Simulation summary

ordered Hf$_{0.5}$Zr$_{0.5}$STe$_{0.5}$Se$_{0.5}$ in C2, #5 by PBEsol -> unit-cell volume 761.9 Å³, number of atoms in the cell 24
Ge2Si3 in C2/c by r²SCAN -> unit-cell volume 421.4 Å³, number of atoms in the cell 20
CsAsTeO$_{6}$ in P312, #149 by r²SCAN -> unit cell volume 150.8 Å³, number of atoms in the cell 9
PbPd$_{3}$ in Pm$\bar{3}$m, #221 by optB88-vdW -> volume of the unit cell 69.44 Å³, number of formula units Z 1
iron(III) antimonate in Cmmm, #65 by r2SCAN+rVV10 -> cell volume (12 atoms) 132.1 Å³, volume per atom 11.01 Å³
MoPt2Ni3Si6 in P4mm by SevenNet-l3i5 (machine-learned potential) -> unit cell volume (Z = 1) 158.9 Å³
Nb$_{6}$C$_{2}$N in P312, #149 by HSE06 -> unit cell volume 122.4 Å³, number of atoms in the cell 9, volume per atom 13.60 Å³
HgMgCd$_{4}$Se$_{5}$Te in Cm, #8 by r²SCAN -> unit cell volume 710.9 Å³, number of formula units Z 2
radium telluride in Fm$\bar{3}$m, #225 by r²SCAN -> cell volume V 383.2 Å³, number of formula units Z 4
cubic perovskite cesium lead trichloride by PET-OMat-S+D3(BJ) (machine-learned potential) -> conventional cell volume 182.0 Å³, number of formula units Z 1, volume per atom 36.40 Å³
AuIr$_{2}$Ta in Immm, #71 by MACE-MPA-0 (machine-learned potential) -> unit cell volume 125.7 Å³, number of atoms in the cell 8
AgSb$_{2}$Br$_{12}$ in P$\bar{1}$, #2 by r2SCAN+D3(BJ) -> cell volume (Z = 1) 460.0 Å³
ScSiSe$_{3}$ in R$\bar{3}$, #148 by r2SCAN+D3(BJ) -> unit cell volume (hexagonal axes, 30 atoms) 725.5 Å³, volume per atom 24.18 Å³
HgCuTeI in Pmma, #51 by HSE06+D3 -> unit cell volume 478.6 Å³, number of formula units Z 4
Ti11Mo5N15 in P4mm by r²SCAN -> unit cell volume 304.7 Å³, number of formula units Z 1, volume per atom 9.830 Å³
CuMgSSe in P3m1, #156 by r²SCAN -> conventional cell volume 86.87 Å³, number of formula units Z 1, volume per atom 21.72 Å³
NbLi$_{7}$O$_{6}$ in P1, #1 by r²SCAN -> unit cell volume 124.7 Å³, number of formula units Z 1, volume per atom 8.910 Å³
Ba$_{4}$N$_{7}$ in P$\bar{1}$, #2 by r2SCAN+rVV10 -> conventional cell volume 216.9 Å³, number of atoms in the cell 11
Li2Al2Se3Te in C2, #5 by AM05 -> unit-cell volume (16 atoms) 398.0 Å³
In4Se5S in Pm by HSE06 -> cell volume 277.6 Å³, number of atoms in the cell 10, volume per atom 27.76 Å³
Y2PdN2 in I4/mmm by MACE-MPA-0 (machine-learned potential) -> unit cell volume 152.2 Å³, number of atoms in the cell 10
Au$_{6}$CuMg$_{5}$ in Immm, #71 by r²SCAN -> unit-cell volume 406.1 Å³, number of formula units Z 2
ZnAgMg$_{2}$ in Fm$\bar{3}$m, #225 by r²SCAN -> unit cell volume (16 atoms) 283.2 Å³
zinc-blende SiGe in F-43m by r²SCAN -> cell volume 170.5 Å³, number of formula units Z 4
TiLaGe in P4/nmm, #129 by r²SCAN -> volume of the conventional unit cell (Z = 2) 143.2 Å³
ordered Sn$_{0.125}$Ge$_{0.25}$Si$_{0.625}$ in I$\bar{4}$2m, #121 by PBEsol -> unit cell volume 357.0 Å³, number of atoms in the cell 16
Ir$_{2}$CoRuSi$_{8}$ in P2/m, #10 by PBE -> cell volume 177.8 Å³, number of formula units Z 1
Y6WO12 in R-3 by PBEsol -> volume of the unit cell (hexagonal axes) 756.2 Å³, number of atoms in the cell 57
ordered K$_{2}$S$_{0.5}$Te$_{0.5}$ in R$\bar{3}$m, #166 by r²SCAN -> cell volume V (hexagonal axes, 18 atoms) 712.3 Å³, volume per atom 39.57 Å³
C$_{2}$Cl$_{2}$FNS in P2$_{1}$2$_{1}$2$_{1}$, #19 by r2SCAN+D3(BJ) -> unit cell volume 552.0 Å³, number of atoms in the cell 28
HfCr2Al4 in I4/mmm by r²SCAN -> cell volume V 219.2 Å³, number of formula units Z 2, volume per atom 15.66 Å³
TaSnS$_{2}$ in P6$_{3}$/mmc, #194 by r²SCAN -> unit cell volume (Z = 2) 168.2 Å³